Computed values

r²SCAN predicts that LaLiO$_{4}$Si (space group P2$_{1}$/c, monoclinic) has a hole band mass in a direction inclined at 13° to [001] of 1.6 m0, an effective hole mass parallel to b of 5.4 m0 and a hole effective mass at 13° from the normal to the bc plane of 6.1 m0.
r²SCAN gives BaO$_{7}$Rb$_{2}$Ta$_{2}$ (space group I4/mmm, tetragonal) a valence-band hole effective mass within the ab plane of 2.5 m0.
r²SCAN gives Al$_{2}$B$_{2}$Na$_{2}$O$_{7}$ (space group P$\bar{3}$1c, trigonal) a valence-band hole effective mass within the ab plane of 21 m0 and a hole eff. mass (c direction) of 4.1 m0.
r²SCAN+rVV10 predicts that K3HoY2Se6 (space group C2/m) has a m$_{h}$* along a of 0.51 m0, an effective hole mass parallel to b of 0.51 m0 and an effective mass of holes along c* of 3.0 m0.
r²SCAN gives CeGe2O8Zr (space group I-4m2, tetragonal) a valence-band hole effective mass within the ab plane of 1.2 m0 and a hole eff. mass (c direction) of 15 m0.
r²SCAN predicts that NaS$_{2}$Sb (space group C2/m, monoclinic) has an effective hole mass parallel to b of 0.057 m0, a hole eff. mass (c direction) of 0.57 m0 and a hole effective mass along a* of 9.2 m0.
r²SCAN+rVV10 predicts that I$_{4}$LiSc (space group C2/m, monoclinic) has an effective hole mass parallel to b of 0.55 m0, a hole effective mass at 5° from the normal to the bc plane of 2.5 m0 and a hole band mass in a direction inclined at 5° to [001] of 7.0 m0.
r²SCAN predicts that MoNaO$_{6}$Te (space group P$\bar{3}$1c, trigonal) has a valence-band hole effective mass within the ab plane of 1.7 m0.
r²SCAN gives Ag$_{3}$O$_{4}$P (space group C2/c, monoclinic) a hole mass 21° off the ab-plane normal of 1.2 m0, an effective hole mass parallel to b of 2.1 m0 and a valence-band hole effective mass at an angle of 21° to a of 2.3 m0.
r²SCAN+U predicts that FeLi$_{2}$O$_{8}$P$_{2}$ (space group P$\bar{1}$, triclinic) has a hole mass 27° off [1$\bar{1}$1] of 1.3 m0 and a hole mass 24° off [1$\bar{1}$$\bar{1}$] of 30 m0.
r²SCAN+U+rVV10 gives CsMnI3 (space group P63/mmc) a valence-band hole effective mass within the ab plane of 1.4 m0 and a hole eff. mass (c direction) of 6.0 m0.
r²SCAN+U+rVV10 predicts that Br$_{6}$H$_{2}$Mo (space group P$\bar{1}$, triclinic) has a m$_{h}$* along a of 0.89 m0 and an effective mass of holes at 7° to the ac-plane normal of 1.3 m0.